Calculated properties

When the neutral hydrogen interstitial in tetragonal CaO4Ru (I4_1/amd) (48-atom host supercell) is calculated with LDA, the calculated max. energy gap near EF is 0.264 eV and the calculated HOMO-LUMO energy gap ΔEHL is 0.264 eV.
We ran r2SCAN on a substitutional scandium impurity at the beryllium site in tetragonal beryllium diphosphide (P4_12_12) (1-in-16 replacement) and found that its calculated max. energy gap near EF is 1.391 eV and its calculated HOMO-LUMO energy gap ΔEHL is 0.000 eV.
When a neutral Sc vacancy (site 1 of 2) in Sc4InN5 (R-3m) (30-atom cell) is calculated with PBEsol, the calculated max. energy gap near EF is 1.113 eV and the calculated HOMO-LUMO energy gap ΔEHL is 0.000 eV.
We ran LDA on Au substituting for Mg in MgC2 (P42/mnm) (1 in 16) (remark: doubtful) and found that its calculated max. energy gap near EF is 1.179 eV.
We ran HSE06 on a substitutional bismuth impurity at the mercury site in orthorhombic HgMg3Se4 (Pmn2_1) (1-in-4 replacement) and found that its calculated max. energy gap near EF is 1.457 eV, its calculated HOMO-LUMO energy gap ΔEHL is 0.706 eV, its net spin magnetic moment per cell is 1 Bohr magnetons and its highest spin moment of any atom is 0.353 Bohr magnetons.
We ran HSE06 on hexagonal AlCa3Na3P4 (P6_3mc) and found that its calculated max. energy gap near EF is 1.914 eV and its calculated HOMO-LUMO energy gap ΔEHL is 1.914 eV.
When a neutral missing selenium atom (site 1 of 4) in a sheet of Mo3S2Se4 (27-atom host supercell) is calculated with HSE06, the calculated max. energy gap near EF is 1.577 eV and the calculated HOMO-LUMO energy gap ΔEHL is 1.577 eV.
When 4H-germanium is calculated with HSE06, the calculated max. energy gap near EF is 0.650 eV and the calculated HOMO-LUMO energy gap ΔEHL is 0.650 eV.